First-principles data

Calculations on Ca3PtCrO6 (space group No. 15) with DFT-r2SCAN (remark: another spin order may be lower) yield a magnetic moment of 4.00 μB per formula unit.